Formula; Symmetry; Case; Method; Remark; Result
NbO₂I; C2/c; NSP calculation; r2SCAN+rVV10; -; calculated minimum direct band gap 0.99 eV
K3MnO4; I-42m; -; r2SCAN+U; -; calculated minimum direct band gap 2.45 eV
Zr2Br6Cl; C2/m; -; hybrid DFT (HSE06); -; calculated minimum direct band gap 1.34 eV
Li2GeTe2; P-3m1; -; hybrid DFT (HSE06); -; calculated minimum direct band gap 1.60 eV
PdCl₂; C2/c; -; hybrid DFT (HSE06); -; calculated minimum direct band gap 2.75 eV
NbSeBr; P63mc; -; hybrid DFT (HSE06); -; calculated minimum direct band gap 1.85 eV
SrAgP; P6₃/mmc; -; hybrid DFT (HSE06); -; calculated minimum direct band gap 0.90 eV
LaGaBr₄Cl₂; P2; -; hybrid DFT (HSE06); -; "calculated minimum direct band gap 4.83 eV; ρ 3.37 g/cm3; decomposition energy (negative if stable) 86 meV atom⁻¹"
CaBiO₂Br; Cmcm; -; hybrid DFT (HSE06); -; "calculated minimum direct band gap 4.69 eV; ρ 6.00 g/cm3; decomposition energy (negative if stable) 12 meV atom⁻¹"
Sb3AsO6; P-1; -; r2SCAN+rVV10; -; calculated minimum direct band gap 3.45 eV
LiPbH₃; Pm-3m; -; hybrid DFT (HSE06); -; calculated minimum direct band gap 2.63 eV
AgNO2; Imm2; -; hybrid DFT (HSE06); -; calculated minimum direct band gap 3.37 eV
LiWN₂H₃; P-6m2; -; hybrid DFT (HSE06); -; calculated minimum direct band gap 2.73 eV
SrB₂O₃F₂; P321; -; hybrid DFT (HSE06); -; "calculated minimum direct band gap 9.21 eV; ρ 4.14 g/cm3; decomposition energy (negative if stable) 76 meV atom⁻¹"
Bi2Th5S13; R-3m; -; hybrid DFT (HSE06); -; calculated minimum direct band gap 1.53 eV
Ho₂ZnTiO₆; Pmc2₁; -; hybrid DFT (HSE06); 4f levels left out; calculated minimum direct band gap 4.84 eV